Computed values

compound	space group	theory	result
Ga4Sb3P	P-43m, cubic	r2SCAN meta-GGA	volume of the unit cell 211.9 Å³; number of formula units Z 1
PbAl2ZrO6	P-3m1	r2SCAN meta-GGA	unit cell volume 122.1 Å³; number of atoms in the cell 10
Ba2SnO4 (dibarium stannate)	Pbam, orthorhombic	r²SCAN+D3(BJ)	volume of the unit cell (Z = 2) 233.5 Å³
InTlF6	R-3, rhombohedral	DFT (PBEsol)	volume of the unit cell (hexagonal axes) 368.7 Å³; number of formula units Z 3
MnPdSi	Pnma, orthorhombic	r2SCAN meta-GGA	unit cell volume 169.8 Å³; number of formula units Z 4; volume per atom 14.15 Å³
Mg2SnS4	Cmmm, orthorhombic	r²SCAN+rVV10	volume of the conventional unit cell 281.8 Å³; number of formula units Z 2
Ag2Cu3	P4/nmm, tetragonal	r2SCAN meta-GGA	unit cell volume (10 atoms) 137.9 Å³
LuAgCuZn3	Amm2, orthorhombic	PET-MAD-S 1.6 (machine-learned potential)	cell volume 194.8 Å³; number of atoms in the cell 12
LaBiRuAlO6	R3, rhombohedral	WC	volume of the conventional unit cell (hexagonal axes) 347.4 Å³; number of atoms in the cell 30
SrMo2S6	C2/m, monoclinic	PET-OMAD-S (machine-learned potential)	cell volume (Z = 2) 410.9 Å³
Ba2SrCo3O6	C2	PET-OMat-S (machine-learned potential)	volume of the unit cell (24 atoms) 404.2 Å³; volume per atom 16.84 Å³
LaNi2SnN	Cmcm, orthorhombic	r2SCAN meta-GGA	volume of the conventional unit cell (Z = 4) 327.0 Å³